DFT results

Ba2Cu3Au (Fmmm) was studied in r²SCAN, where its average net Bader charge per Ba atom equals 1.24 e, its average net Bader charge per Cu atom equals -0.48 e and its average net Bader charge per Au atom equals -1.03 e. Within HSE, monoclinic K2Cu2HfS4 (No. 12) is found to have a calculated bandgap energy of 0.96 eV. Rb2TaSbO6 (Fm-3m) was studied in r²SCAN, where its mean atomic volume equals 13.0 Å³ per atom. Within DD-RSH-CAM, Zn on Se's site in ZnBe2Se3 (Cc) (site 4a at 0.1 0.42 0.37) (remark: further charges may be stable) is found to have a trap level Et − Ev (1−/2−) of 3.84 eV and a trap depth Ec − Et (1−/2−) of 0.14 eV. Within r²SCAN, Y2ZnSi2 (P4/mbm) is found to have a wavelength at the reflectance minimum of 650 nm and a reflectivity at the bottom of the spectral dip of 45 %. CsCl-type CoGa was studied in r²SCAN, where its DOS within ~0.2 eV of EF equals 0.615 states/eV per atom and its mean carrier speed at the Fermi energy equals 2.506 10⁵ m/s. triclinic FrMn2O4 (No. 2) was studied in r²SCAN+U shifted to the HSE06 gap, where its calculated absorption onset relative to the band gap equals 0.54 eV, its threshold energy for direct absorption of 10 per micrometer equals 3.16 eV, its α_dir(589 nm) equals 0.46 per μm and its ideal solar cell efficiency for a 0.5 μm thick absorber with direct absorption only equals 9.5 %. Within r²SCAN+U, triclinic SrCaFe(PO4)2 (No. 2) is found to have a maximum local spin magnetic moment μ_spin within a sphere of 3.38 μB. Within HSE, pyrophanite (manganese(II) titanate) is found to have a magnitude of the largest Mn magnetic moment within atomic spheres of 4.17 μB. In the lab, it shows an ordered moment of 4.55 μB (trigonal, for Mn, 4.2 K). wurtzite beryllium telluride (temperature: 300, bands: hse06, carriers: holes, doping: 19) was studied in phonons at Γ and the response to a field (r²SCAN), where its static dielectric constant used in AMSET equals 8.0 and its effective polar phonon frequency in energy units equals 61 meV. Within r²SCAN+U+rVV10, the (001) surface of Cr2XeF10 (P-1) (ending in F over CrF, F, F, Xe and F) is found to have a calculated band gap at the surface of 0.70 eV. Within Boltzmann equation in PET-MAD, on a structure that the potential relaxed and DFT didn't, monoclinic TlPbCuSiO4 (No. 14) (temperature: 300) is found to have a κC/(κP + κC) at room temperature (phonon BTE, ML potential) of 46.49 %, a relative contribution of four-phonon processes to the scattering of heat-carrying modes at room temperature, from the Boltzmann transport equation with a machine-learned potential of 20.7 %, a phonon mean free path at 50% cumulative lattice thermal conductivity at room temperature (BTE, machine-learning potential) of 3.9 nm, an a-axis lattice thermal conductivity at room temperature (BTE, machine-learned potential) of 0.58 W m-1 K-1, a lattice thermal conductivity along the b axis at room temperature from the Boltzmann transport equation with a machine-learning potential of 0.57 W m-1 K-1 and a c-axis phonon thermal conductivity κph at room temperature (Boltzmann transport equation, MLFF) of 0.48 W m-1 K-1. rhombohedral Zr2Fe3W (No. 166) was studied in PET-OMat-S (machine-learned potential), where its elastic stiffness constant C44 equals 50.52 GPa, its highest zone-center phonon frequency of the computed cell equals 314.2 cm-1, its ν (Hill average) equals 0.330, its polycrystalline P-wave velocity equals 4.953 km/s, its shear sound speed (polycrystalline) equals 2.494 km/s and its ΘD (elastic) equals 336.6 K. Within PET-OMat-S (machine-learned potential), KCoO2 (P4/nmm) (+2% biaxial strain in the (001) plane) (remark: not the ground state) is found to have an energy relative to the unstrained structure of 6.271 meV/atom and a ⟨σ∥⟩ (tension positive) of 3.370 GPa. monoclinic AgMgP2O7 (No. 5) was studied in r²SCAN and HSE06 (remark: signs depend on the cell's orientation), where its piezoelectric constant e34 equals 0.60 C/m² and its piezoelectric constant e36 equals 0.19 C/m². tetragonal diruthenium trisilicide (No. 116) was studied in r²SCAN + SOC (remark: The undoped crystal's own electrons and holes change the coefficient by 10 μV/K or more up to 10¹⁸ per cm³ at 600 K and up to 10¹⁹ at 900 K, and the second set's often at heavier doping and lower temperature too. Those values hang on the gap, and on giving electrons and holes the same relaxation time. HSE06 gives these bands a gap of 0.87 eV), where its Seebeck tensor component Saa at room temperature without doping equals 103 uV/K, its Seebeck tensor component Saa at 600 K without doping equals -15 uV/K, its Seebeck tensor component Saa at 900 K without doping equals -66 uV/K, its Seebeck coefficient along c at zero doping and T = 300 K equals 856 uV/K, its Seebeck coefficient along c at zero doping and T = 600 K equals 478 uV/K and its Seebeck coefficient along c at zero doping and T = 900 K equals 347 uV/K. KFe2Al3Si2O10(OH)2 (P1) was studied in HSE, where its calculated bandgap energy equals 3.79 eV. cubic Cu13CrGe3S16 (No. 218) was studied in r²SCAN+DMFT at 600 K with a fixed double counting, paramagnetic, where its DMFT gap in the paramagnetic phase equals 0.0 eV, its DMFT mass renormalization equals 1.04, its DMFT Sommerfeld coefficient Cel/T per formula unit equals 35.4 mJ/(mol K²), its largest unscreened (instantaneous) local moment along one axis within DMFT equals 2.01 μB and its largest PM-state long-lived site magnetic moment along one axis calculated with DMFT equals 0.23 μB. A fluorine-site vacancy (VF) in trigonal caesium hexafluorohafnate (Cs2HfF6) (No. 164) was studied in HSE, where its trap level Et − Ev (1+/0) equals 7.33 eV, its trap depth Ec − Et (1+/0) equals 2.24 eV, its trap level Et − Ev (0/1−) equals 8.85 eV and its trap depth Ec − Et (0/1−) equals 0.73 eV. The (11-20) surface of AgGaTe2 (R3m) (6.7 Å film) was studied in r²SCAN, where its surface energy equals 0.18 J/m^2. Within r²SCAN, cubic Ho2Ru2O7 (No. 227) is found to have a net moment of the non-4f electrons of 0.00 μB per formula unit. Within r²SCAN, tetragonal LaHf2Ir2 (No. 139) is found to have an unscreened plasma energy ħω_pl of 3.7 eV, an RMS Fermi speed of 0.38 ×10⁶ m/s, a N(EF) for both spins of 0.80 per eV per atom, a λ of 0.48, a transport e-ph coupling strength (λtr) of 0.49 and an energy below which phonons contribute 50% of the transport coupling constant λtr of 9.3 meV. Within r²SCAN, tetragonal Hf2CrAg (No. 123) is found to have a DOS within ~0.2 eV of EF of 0.860 states/eV per atom, a mean carrier speed at the Fermi energy of 3.242 10⁵ m/s, an arithmetic mean of the Voigt and Reuss shear moduli of 39.62 GPa, a Young's modulus (Voigt–Reuss–Hill average) of 108.2 GPa, an elastic stiffness constant C11 of 213.9 GPa and an elastic stiffness constant C12 of 97.26 GPa. Within r²SCAN, orthorhombic niobyl phosphate (NbO(PO4)) (No. 62) is found to have a principal EFG component Vzz at the Nb site of -8.75 ×10²¹ V/m², a quadrupole asymmetry parameter for niobium of 0.13, a magnitude of the Nb quadrupole coupling constant of 67.7 MHz, a highest ν_NQR(Nb) of 11.3 MHz, a principal EFG component Vzz at the P site of 1.05 ×10²¹ V/m² and a quadrupole asymmetry parameter for phosphorus of 0.76. Pb2As2O7 (C2/m) was studied in r²SCAN shifted to the HSE06 gap, where its long-wavelength refractive index equals 1.94, its electronic contribution to the dielectric constant equals 3.77, its index of refraction at 589 nm equals 1.99, its long-wavelength Δn equals 0.058, its optical birefringence at 589 nm equals 0.072 and its Abbe number Vd equals 24. In experiments on Pb2As2O7 (phase not stated), the refractive index is 2.03. Ge0.05Se0.78S0.17 glass was studied in r²SCAN with HSE06's shift (remark: a learned potential made the glass), where its index of refraction at 1550 nm equals 2.480. Within HSE, tetragonal Pr2Zr2O5S2 (No. 139) is found to have a magnetic moment per atom of 0.36 μ_B/atom. monoclinic Ba2CaGa2P4 (No. 12) was studied in r²SCAN+rVV10, where its ΔHf equals -1.05 eV atom⁻¹. Within r²SCAN, monoclinic LiBa4Mo2N7 (No. 13) is found to have an E above hull of 0.0 meV/atom, a cohesive energy (E_coh) of 4.93 eV atom⁻¹ and a theoretical density of 5.46 g/cm^3. Within r²SCAN+rVV10, monoclinic LiZn8GaSe2S8 (No. 4) is found to have a modulus of rigidity (G) of 32 GPa and an elastic modulus (E) of 82 GPa. Within GGA-PBEsol, monoclinic Ca4Y7PbO16 (No. 8) (near configuration) is found to have a defect pairing energy (negative when pairing is favourable) of -0.668 eV. rhombohedral SrGa2B2O7 (No. 155) was studied in GGA-PBEsol (remark: without LO-TO splitting), where its top zone-centre optical mode equals 1249 cm-1.